DFT results

r2SCAN run on BaPtH4 (No. 71) finished: density = 6.54 g/cm³, cohesive energy = 3.49 eV/atom
r2SCAN run on ZrNi3Zn9 (C2/m) finished: nearest neighbours (Ni–Zn) = 2.43 Å, nearest neighbours (Zr–Zn) = 2.91 Å
r2SCAN run on Y2ZnO4 (No. 12) finished: field gradient Vzz (Zn) = -15.7 ×10²¹ V/m², field gradient's asymmetry (Zn) = 0.07, quadrupole coupling size (Zn) = 46.2 MHz, highest NQR line (Zn) = 13.8 MHz
HSE06 + SOC run on ordered Ga0.25Al0.75N (No. 6), free carriers (electrons) finished: Seebeck coefficient at 600 K (doping 1e+18 per cm³) = -424 μV/K, Seebeck coefficient at 600 K (doping 1e+19 per cm³) = -232 μV/K, Seebeck coefficient at 600 K (doping 1e+20 per cm³) = -80 μV/K
r2SCAN run on LuCuO2 (R-3m) finished: r2SCAN gap without the coupling = 2.75 eV
r2SCAN+rVV10 run on Cs2Sc2TiS6 (No. 12) finished: hole mass (along b) = 0.43 m_e, hole mass (along a) = 0.43 m_e, hole mass (normal to the ab plane) = 44 m_e
r2SCAN run on cubic iron disulphide finished: spin moment of Fe = 0.00 μB
r2SCAN+rVV10 with independent particles and HSE06's gap, where absorption reaches 1 per μm run on indium sesquitelluride (No. 44), at the r2SCAN+rVV10 geometry finished: calculated optical gap = 1.31 eV [lab value: In2Te3 (sphalerite, high-temperature, F-43m): band gap = 1.0 eV (298 K, approximate)]
r2SCAN+rVV10 run on K6Br3Cl2F (No. 12) finished: electron mass (at 3° from the normal to the ab plane) = 0.43 m_e, electron mass (across that direction) = 0.44 m_e
HSE12 run on YTaGe (I4/mmm), neutral Ta interstitial, 30-atom cell finished: density of states within about 0.4 eV of the Fermi level = 0.477 states/eV per atom
PBEsol run on ordered Cd0.6Hg0.4Se (No. 119), +1% axial strain in the [100] direction finished: lowest optical phonon at the zone centre (negative if imaginary) = 21.26 cm⁻¹
HSE06 run on lutetium(III) fluoride (No. 194) (remark: doubtful: it includes the strain energy of another functional's geometry) finished: energy of formation = -4.13 eV per atom [lab value: LuF3 (orthorhombic, Pnma): formation enthalpy = -1680 kJ/mol (298 K)]
HSE06 run on lithium azide (No. 12) finished: calculated least direct gap = 5.52 eV, calculated band gap with spin-orbit coupling = 5.02 eV
HSE06 run on 4H-carborundum, complex of a B dopant on a Si site and a S dopant on a C site finished: net spin moment (charge +1) = 0 μB, net spin moment (charge 0) = 1 μB
r2SCAN+D3(BJ) run on GeRhTe3 (No. 148), 2D sheet, layer count 2 finished: cleavage energy = 0.38 J/m²
r2SCAN run on AgZnGa (No. 12) finished: nearest neighbours (Zn–Ga) = 2.55 Å, nearest neighbours (Ag–Zn) = 2.71 Å